Computed values

formula & symmetry & theory & result \\
\hline
V$_3$Tc$_2$ & I4/mmm, No. 139 & r2SCAN meta-GGA & unit cell volume (10 atoms) 134.9 Å³ \\
LaHfNO$_2$ & Pmma, No. 51 & DFT (PBEsol) & volume of the conventional unit cell (10 atoms) 138.1 Å³ \\
Er$_5$Sb$_3$ & P6$_3$/mcm, No. 193 & r2SCAN+rVV10 & cell volume V (Z = 2) 416.3 Å³; volume per atom 26.02 Å³ \\
HgZnSiSe4 & I-4 & PW91 & unit cell volume (Z = 2) 375.9 Å³ \\